Calculated properties

Q: What does r2SCAN give for orthorhombic Y3SeS2 [Immm]?
A: The formation energy is -2.2 eV per atom.

Q: What does LAK give for tetragonal CdRbAs [P4/nmm]?
A: The formation energy is -0.5 eV per atom.

Task: estimate the LDA result for rhombohedral Al4GaAg2 [R-3m] (remark: doubtful: it includes the strain energy of another functional's geometry).
Answer: formation energy 0.0 eV per atom

Task: estimate the r2SCAN result for rhombohedral ZnCuIrSr [R3m].
Answer: formation energy -0.3 eV per atom

Task: estimate the r2SCAN result for monoclinic In3ZnCa2 [Cm].
Answer: formation energy -0.5 eV per atom

Task: estimate the r2SCAN+rVV10 result for monoclinic Y6Te2Se [C2/m].
Answer: formation energy -1.1 eV per atom

Q: What does MACE-MPA-0 (machine-learned potential) give for orthorhombic Sc4Sb3S [Cmmm]?
A: The formation energy is -1.1 eV per atom.

Task: estimate the SCAN result for cubic AlIr2Nb [Fm-3m] (remark: doubtful: it includes the strain energy of another functional's geometry).
Answer: formation energy -0.7 eV per atom